{"compound": "ScAuAl", "space_group": "F-43m", "method": "r2SCAN", "conventional cell volume (Z = 4) [Å³]": 250.6}
{"compound": "orthorhombic Hf3 Sb2 Ta3", "space_group": "Pmm2", "method": "PBE", "conventional cell volume (8 atoms) [Å³]": 160.1}
{"compound": "orthorhombic Ag1 O3 Ru1", "space_group": "Pmmm", "method": "r2SCAN", "volume of the unit cell [Å³]": 59.75, "number of atoms in the cell": 5}
{"compound": "tetragonal Al5 Rh1 Zr1", "space_group": "P4/mmm", "method": "r2SCAN-L", "conventional cell volume [Å³]": 117.5, "number of atoms in the cell": 7}
{"compound": "Y2Cu4Sb5", "space_group": "I4/mmm", "method": "r2SCAN", "unit cell volume [Å³]": 474.6, "number of formula units Z": 2}
{"compound": "wurtz-stannite Cu₂ZnGeSe₄", "method": "HSE06", "unit cell volume [Å³]": 353.8, "number of formula units Z": 2}
{"compound": "Hf3V2Ru2In4", "space_group": "Pbam", "method": "PBE", "volume of the unit cell (22 atoms) [Å³]": 414.3}
{"compound": "tetragonal Pd1 Ta1 Zn2", "space_group": "P4/mmm", "method": "OFR2", "unit cell volume [Å³]": 58.58, "number of atoms in the cell": 4}
{"compound": "orthorhombic Co1 O9 P3", "space_group": "P2₁2₁2₁", "method": "r2SCAN+U", "unit cell volume [Å³]": 599.0, "number of atoms in the cell": 52}
{"compound": "orthorhombic Al3 Au2 Hf1 Pt1 Ti2", "space_group": "Amm2", "method": "PBEsol", "conventional cell volume [Å³]": 301.1, "number of formula units Z": 2}
{"compound": "15R-SiC", "space_group": "R3m", "method": "r2SCAN", "volume of the unit cell (hexagonal axes) [Å³]": 309.9, "number of formula units Z": 15, "volume per atom [Å³]": 10.33}
{"compound": "Mo3As2P", "space_group": "R32", "method": "r2SCAN", "conventional cell volume (hexagonal axes, 18 atoms) [Å³]": 280.6, "volume per atom [Å³]": 15.59}
{"compound": "cubic ZrO₂", "space_group": "Fm3̄m", "method": "PBEsol", "unit cell volume [Å³]": 129.1, "number of atoms in the cell": 12, "volume per atom [Å³]": 10.76}
{"compound": "trigonal Ag4 Li2 S3", "space_group": "P3̄m1", "method": "LDA", "volume of the conventional unit cell [Å³]": 150.7, "number of formula units Z": 1}
{"compound": "orthorhombic Mo1 Si3 V2 Zr3", "space_group": "Amm2", "method": "PET-OMat-S (machine-learned potential)", "volume of the unit cell (Z = 2) [Å³]": 299.5}
{"compound": "rhombohedral Al1 In3 N2 P2", "space_group": "R3m", "method": "SevenNet-l3i5 (machine-learned potential)", "cell volume (hexagonal axes) [Å³]": 919.1, "number of formula units Z": 6}